DFT results

tetragonal ordered Mg₀.₂₅Cd₀.₅Hg₀.₂₅S (#121), [100] axis strained by +1.6%, remaining dimensions unchanged by PBE0-1/3 => calculated Eg 3.3 eV
tetragonal ordered K₀.₅Na₀.₅MgSb (#99) by HSE06 => calculated Eg 1.6 eV
Pd2Ag9Au (P-1) by r2SCAN => calculated Eg 0.0 eV
α-cristobalite GeO₂ (#92) by HSE06 => calculated Eg 5.6 eV [experiment: GeO2 (rutile, P42/mnm): optical gap = 5.35 eV (direct-allowed transition)]
orthorhombic ordered AlP₀.₈₇₅As₀.₁₂₅ (#42), constrained to the Ga₈P₇As lattice by HSE06 => calculated Eg 2.2 eV
triclinic NaNbI₅Cl (#1) by GW (G₀W₀@r2SCAN) => calculated Eg 1.5 eV
tetragonal Au₂NiSn (#123) by HSE06 => calculated Eg 0.0 eV
rhombohedral Na₄PaU₃N₈ (#166) by r2SCAN => calculated Eg 0.8 eV
Cs2KRuF6 (Fm-3m) by HSE06 => calculated Eg 2.7 eV
trigonal ordered Mg₀.₅Cd₀.₅S₀.₅Se₀.₅ (#156), pressurized to 3 GPa by PBEsol => calculated Eg 1.3 eV
tetragonal LaPtAs (#109) by LDA => calculated Eg 0.0 eV
CuAu₅Sn₄, (110) slab, approximately 12 Å thick by HSE06 => calculated Eg 0.0 eV